With r2SCAN, we obtain for tetragonal lanthanum manganese nickel phosphide (LaMnNiP$_{2}$) (space group No. 119) a volume-normalized absorption cross section of a small nanosphere in water (400–700 nm) of 18 μm²/μm³ and a volume-normalized absorption cross section of a small nanosphere in water (700–1350 nm) of 6.7 μm²/μm³.
Calculations on tetragonal platinum tin silicide (Pt$_{7}$SnSi$_{2}$) (space group No. 139) with r2SCAN yield a volume-normalized absorption cross section of a small nanosphere in water (400–700 nm) of 14 μm²/μm³ and a volume-normalized absorption cross section of a small nanosphere in water (700–1350 nm) of 4.5 μm²/μm³.
With r2SCAN, we obtain for orthorhombic Au$_{5}$Zn$_{6}$ intermetallic (space group No. 71) a volume-normalized absorption cross section of a small nanosphere in water (400–700 nm) of 18 μm²/μm³ and a volume-normalized absorption cross section of a small nanosphere in water (700–1350 nm) of 1.9 μm²/μm³.
With r2SCAN, we obtain for VNiAl (space group Cmcm) a volume-normalized absorption cross section of a small nanosphere in water (400–700 nm) of 13 μm²/μm³ and a volume-normalized absorption cross section of a small nanosphere in water (700–1350 nm) of 5.0 μm²/μm³.
With r2SCAN, we obtain for tetragonal Zr$_{2}$As$_{3}$Se (space group No. 99) a volume-normalized absorption cross section of a small nanosphere in water (400–700 nm) of 11 μm²/μm³ and a volume-normalized absorption cross section of a small nanosphere in water (700–1350 nm) of 4.5 μm²/μm³.
With r2SCAN, we obtain for monoclinic Sc$_{6}$CSe$_{5}$ (space group No. 12) a volume-normalized absorption cross section of a small nanosphere in water (400–700 nm) of 13 μm²/μm³ and a volume-normalized absorption cross section of a small nanosphere in water (700–1350 nm) of 15 μm²/μm³.
Calculations on orthorhombic YNiGa$_{4}$ intermetallic (space group No. 63) with r2SCAN yield a volume-normalized absorption cross section of a small nanosphere in water (400–700 nm) of 12 μm²/μm³ and a volume-normalized absorption cross section of a small nanosphere in water (700–1350 nm) of 4.1 μm²/μm³.
Calculations on Nb2Pd9Au (space group P4/mmm) with r2SCAN yield a volume-normalized absorption cross section of a small nanosphere in water (400–700 nm) of 8.7 μm²/μm³ and a volume-normalized absorption cross section of a small nanosphere in water (700–1350 nm) of 2.3 μm²/μm³.
Calculations on tetragonal calcium niobium germanide (CaNbGe) (space group No. 129) with r2SCAN yield a volume-normalized absorption cross section of a small nanosphere in water (400–700 nm) of 10 μm²/μm³ and a volume-normalized absorption cross section of a small nanosphere in water (700–1350 nm) of 5.2 μm²/μm³.
With r2SCAN, we obtain for rhombohedral Mg$_{4}$Ni$_{3}$Rh intermetallic (space group No. 166) a volume-normalized absorption cross section of a small nanosphere in water (400–700 nm) of 25 μm²/μm³ and a volume-normalized absorption cross section of a small nanosphere in water (700–1350 nm) of 4.5 μm²/μm³.
With r2SCAN, we obtain for tetragonal AuInSn intermetallic (space group No. 131) a volume-normalized absorption cross section of a small nanosphere in water (400–700 nm) of 12 μm²/μm³ and a volume-normalized absorption cross section of a small nanosphere in water (700–1350 nm) of 3.0 μm²/μm³.
Calculations on monoclinic Ag$_{4}$InGa intermetallic (space group No. 12) with r2SCAN yield a volume-normalized absorption cross section of a small nanosphere in water (400–700 nm) of 14 μm²/μm³ and a volume-normalized absorption cross section of a small nanosphere in water (700–1350 nm) of 3.0 μm²/μm³.